HfPt2 (Fm-3m) | r2SCAN | volume of the unit cell (12 atoms) 239.2 Å³
trigonal ScAlAs2 (P3m1) | PET-OMat-S (machine-learned potential) | volume of the unit cell (Z = 1) 104.8 Å³ | volume per atom 26.19 Å³
2H-silver | PBE | volume of the unit cell 35.69 Å³ | number of atoms in the cell 2 | volume per atom 17.84 Å³
monoclinic Ca2CrNbO6 (P2_1/c) | r2SCAN | volume of the unit cell (Z = 2) 229.0 Å³
rhombohedral WAl5 (R32) | PBEsol | volume of the unit cell (hexagonal axes, Z = 3) 272.9 Å³
orthorhombic Sr5As2O2 (Ima2) | r2SCAN | volume of the unit cell (36 atoms) 968.8 Å³ | volume per atom 26.91 Å³
monoclinic Ca3InV4(PO4)8 (Cm) | r2SCAN+U | volume of the unit cell 1130 Å³ | number of formula units Z 2
rhombohedral Ru3Co3Ni (R3m) | PBEsol | volume of the unit cell (hexagonal axes, 21 atoms) 248.9 Å³
triclinic Rb2K2Co3O5 (P-1) | PBE+U | volume of the unit cell 416.2 Å³ | number of formula units Z 2 | volume per atom 17.34 Å³
tetragonal vanadium disilicide (I4/mmm) | MACE-MPA-0 (machine-learned potential) | volume of the unit cell 76.05 Å³ | number of atoms in the cell 6
tetragonal LiCdPS4 (I-4) | LDA | volume of the unit cell 303.2 Å³ | number of atoms in the cell 14
LiHF2 (R-3m) | vdW-DF2 | volume of the unit cell (hexagonal axes, Z = 3) 107.8 Å³